Simulation summary

Q: What does r²SCAN give for CuPtLaCa [Amm2] (remark: metallic, and in good metals electrons carry most of the heat)?
A: The bulk over shear modulus is 2.66, the longitudinal sound speed is 3.50 km/s, the transverse sound speed is 1.75 km/s, the mean sound speed is 1.96 km/s, the Debye temperature is 202 K and the minimum lattice thermal conductivity is 0.46 W/(m K).

Task: estimate the r²SCAN+rVV10 result for the (11-2) facet of ordered La3IrTe0.5Se1.5 [C2/m] (top layer La6Ir2TeSe3, then La6Ir2TeSe3).
Answer: outer atoms move out from slab middle (Ir) -0.13 Å and outer atoms move out from slab middle (Te) 0.36 Å

Q: What does HSE give for Bi3Mg4Sr2Sb [Amm2]?
A: The calculated band gap is 0.52 eV.

Q: What does r²SCAN give for Ga7CdBa2 [P-4m2]?
A: The states at the Fermi level per eV per atom of its element (Ba 5d) is 0.28, the states at the Fermi level per eV per atom of its element (Cd 4d) is 0.015, the states at the Fermi level per eV per atom of its element (Ga 4s) is 0.045 and the states at the Fermi level per eV per atom of its element (Ga 4p) is 0.28.

Task: estimate the r²SCAN with HSE06 band edges result for an Al dopant on a Zn site in KZn2BO3Cl2 [R32] (remark: further charges may be stable).
Answer: unpaired electrons (charge +1) 0.00 and unpaired electrons (charge 0) 1

Q: What does r²SCAN give for TiTb2O5 [Pnma] (300 K)?
A: The lattice thermal conductivity is 7.6 W/(m K), the isotopically pure lattice thermal conductivity is 7.6 W/(m K), the lattice thermal conductivity in 100 nm grains is 4.2 W/(m K), the lattice thermal diffusivity is 3.2 mm²/s, the isochoric heat capacity is 2.37 MJ/(m³ K) and the heat capacity weighted anharmonic linewidth percent of frequency is 2.1.

Q: What does r²SCAN give for Rh2RuSc3 [P4/mmm]?
A: The mean Bader charge (Sc) is 1.54 e, the mean Bader charge (Ru) is -1.58 e and the mean Bader charge (Rh) is -1.52 e.

Task: estimate the r²SCAN result for Sn3Ti5 [P6_3/mcm].
Answer: permittivity at 633 nm (ε1) -1.9 and permittivity at 633 nm (ε2) 18

Q: What does r²SCAN+rVV10 give for Pt(100)/Y2Ge2O7(001)?
A: The shortest distance across is 2.05 Å.

Task: estimate the r²SCAN result for Pd3Sr2Si [R-3m].
Answer: shear modulus 26.8 GPa, Young's modulus 73.0 GPa, Poisson ratio 0.36, density 7.29 g/cm³, hydrostatic bulk modulus 87.5 GPa and universal anisotropy index 2.0

Q: What does r²SCAN+rVV10 shifted to the HSE06 gap give for C32H16Cl2N8Sn [P-1]?
A: The refractive index at 589 nm (at 55° from c) is 0.00, the refractive index at 589 nm (at 33° from b) is 0.38 and the refractive index at 589 nm (at 32° from a) is 1.62.

Q: What does r²SCAN+rVV10 give for Bi2InBa2F [P4_2/mcm]?
A: The shear modulus is 16 GPa and the Young's modulus is 42 GPa.